[r2SCAN+rVV10] tetragonal Ti2SnO6 (space group P4_2/mnm, tetragonal): cell volume = 196.0 Å³, number of formula units Z = 2